| compound | symmetry | theory | remark | result |
|---|---|---|---|---|
| orthorhombic AlBa2BiSe5 | Pnma, no. 62 | DFT (r2SCAN) | - | unit cell volume 1113 Å³; number of atoms in the cell 36 |
| rhombohedral C3Ge12Si | R3m, no. 160 | GFN1-xTB (tight binding) | - | conventional cell volume (hexagonal axes) 941.5 Å³; number of formula units Z 3 |
| orthorhombic Pd3Pt3V2 | Pmmm, no. 47 | hybrid DFT (HSE06) | - | unit-cell volume 116.7 Å³; number of formula units Z 1 |
| GdMnInO4 | I4mm | PET-OMat-S (machine-learned potential) | - | unit cell volume 186.2 Å³; number of atoms in the cell 14 |
| Mg2Cd3Te5 | I-4m2 | r²SCAN+D4 | - | conventional cell volume (20 atoms) 684.5 Å³ |
| Rb2Mg2SbBi | P4mm | DFT (PBE) | - | unit cell volume (Z = 1) 215.3 Å³ |
| orthorhombic NiPt3S4 | Fmmm, no. 69 | GFN1-xTB (tight binding) | doubtful: it relaxed to a cell whose proportions differ from the given one's by over 8% | unit cell volume (Z = 4) 575.5 Å³; volume per atom 17.98 Å³ |
| trigonal Ag6BiNi3Sn2 | P3m1, no. 156 | DFT (PBEsol) | - | unit cell volume (12 atoms) 204.1 Å³; volume per atom 17.01 Å³ |
| rhombohedral CGeSi6 | R3m, no. 160 | DFT (PBEsol) | - | unit cell volume (hexagonal axes) 432.5 Å³; number of atoms in the cell 24 |
| Ga3InNAs3 | Pmm2 | r²SCAN+SOC | - | unit-cell volume 164.8 Å³; number of atoms in the cell 8 |
| Ti6CN3 | P21/m | DFT (r2SCAN) | - | volume of the conventional unit cell (Z = 2) 222.8 Å³; volume per atom 11.14 Å³ |
| tetragonal Se4TiZr | I-4m2, no. 119 | DFT-LDA | - | unit cell volume (12 atoms) 272.2 Å³; volume per atom 22.68 Å³ |
| trigonal Ga2Rh2Sn | P-3m1, no. 164 | r²SCAN+SOC | - | conventional cell volume 84.58 Å³; number of formula units Z 1 |
| orthorhombic MoO8RuSr4 | Cmmm, no. 65 | PET-MAD-S 1.6 (machine-learned potential) | - | unit-cell volume 386.4 Å³; number of formula units Z 2 |
| orthorhombic Ge2SnTe3 | Immm, no. 71 | DFT (r2SCAN) | - | unit cell volume (Z = 2) 341.7 Å³; volume per atom 28.47 Å³ |
| monoclinic O12Si3TiZr2 | P2, no. 3 | rigid-ion Morse (force field) | - | cell volume 281.4 Å³; number of atoms in the cell 18 |